Simulation summary

Q: What does PBEsol give for Co3MoN4 [P-43m]?
A: The unit cell volume (8 atoms) is 79.92 Å³.

Task: estimate the SevenNet-0+D3(BJ) (machine-learned potential) result for C8H4Br2O2 [C2/c].
Answer: unit cell volume 817.2 Å³ and number of formula units Z 4

Task: estimate the PET-OMAD-S (machine-learned potential) result for Ca4Se3S [Pm-3m].
Answer: unit cell volume 196.1 Å³ and number of atoms in the cell 8

Q: What does GAM give for B1 indium phosphide?
A: The unit cell volume is 173.5 Å³, the number of atoms in the cell is 8 and the volume per atom is 21.68 Å³.

Task: estimate the r²SCAN result for scandium vanadate (ScVO4) [Cmcm].
Answer: unit cell volume (24 atoms) 312.2 Å³

Task: estimate the HSE06 result for SrHgCd2GeS6 [Cc].
Answer: unit cell volume 1144 Å³ and number of atoms in the cell 44

Task: estimate the TM result for ScAlN2 [C2/m].
Answer: unit cell volume (16 atoms) 159.3 Å³

Task: estimate the PET-OMAD-S (machine-learned potential) result for RuCuAl4 [I422].
Answer: unit cell volume (Z = 2) 180.8 Å³ and volume per atom 15.07 Å³

Task: estimate the r2SCAN+rVV10 result for NaBiTe2 [R-3m].
Answer: unit cell volume (hexagonal axes) 387.2 Å³ and number of formula units Z 3

Task: estimate the PBEsol result for Ta3VO10 [Pm].
Answer: unit cell volume (14 atoms) 186.9 Å³ and volume per atom 13.35 Å³

Task: estimate the r²SCAN result for La2PdSi3 [C2].
Answer: unit cell volume (12 atoms) 262.7 Å³

Task: estimate the r²SCAN result for ScZrC2 [R-3m].
Answer: unit cell volume (hexagonal axes, 12 atoms) 155.5 Å³ and volume per atom 12.96 Å³